DFT results

DFT (r2SCAN) run on Sc8Ni2Ru (space group C2/m), 99Ru Mössbauer spectrum finished: isomer shift against Ru metal (Ru) = 0.20 mm/s, quadrupole coupling (Ru) = 0.37 mm/s, field gradient Vzz (Ru) = 4.83 ×10²¹ V/m², field gradient's asymmetry (Ru) = 0.27
DFT (r2SCAN) run on TiNi4Si2 (space group P42/mnm) finished: formation energy = -0.6 eV/atom
DFT (r2SCAN) run on TaFeNiRu (space group Pmmm) finished: mean Bader charge (Ta) = 1.26 e, mean Bader charge (Fe) = 0.12 e, mean Bader charge (Ni) = -0.52 e, mean Bader charge (Ru) = -0.86 e
hybrid DFT (HSE06) run on TaRuO4 (100) (space group I41md), 10.2 Å thick layer (remark: doubtful) finished: surface electron affinity = 5.4 eV
DFT (r2SCAN) run on HfMoSb4 (space group Cm) finished: plasma frequency = 0.41 eV, rms Fermi velocity = 2.11 ×10⁵ m/s, resistivity times mean free path = 686 ×10⁻¹⁶ Ω m², lowest plasma frequency = 0.32 eV, highest plasma frequency = 0.51 eV, resistivity times mean free path along best axis = 483 ×10⁻¹⁶ Ω m²
hybrid DFT (HSE06) run on V2OF5 (space group P1) finished: theoretical band gap = 2.6 eV
r2SCAN+rVV10 run on BeO(10-10)/RuSb2(010) finished: work of separation = 0.349 J/m², shortest distance across = 2.94 Å, interface dipole = -0.0382 eV
DFT (r2SCAN) run on TaPd5Pt2 (space group Pbam) finished: unscreened plasma energy of free electrons = 3.67 eV, least unscreened plasma energy over polarisations = 2.96 eV, lowest plasmon = 22.25 eV, plasmonic quality −ε1/ε2 at 633 nm = 0.24, sunlight absorbed by an opaque piece = 34 %, daylight through a 10 nm film = 15 %
DFT (r2SCAN) run on Rh5Ir (space group P4/mmm) finished: mean Bader charge (Rh) = 0.02 e, mean Bader charge (Ir) = -0.09 e
r2SCAN+rVV10 run on Na2(N3)Cl (space group R-3m) finished: highest vibration at Γ, without the longitudinal shift = 2200 cm⁻¹, strongest Raman line between 120 and 400 cm⁻¹ = 173 cm⁻¹, scattering efficiency of the strongest Raman line between 120 and 400 cm⁻¹ = 54.1 10⁻⁹ per cm and steradian, share of the strongest Raman line between 120 and 400 cm⁻¹ in the spectrum's area = 8 %, scattering efficiency of all the Raman lines between 120 and 400 cm⁻¹, longitudinal ones aside = 60.0 10⁻⁹ per cm and steradian
DFT (PBEsol) run on Mo2AlN (space group P63/mmc), lattice fixed to that of Mo2CrN finished: density of states within about 0.2 eV of the Fermi level = 0.900 states/eV per atom
DFT (r2SCAN) run on CaFe3Si2 (space group P6/mmm) finished: colour CIELAB (L*) = 76, colour CIELAB (a*) = 5, colour CIELAB (b*) = 0.00, colour CIELAB (C*) = 5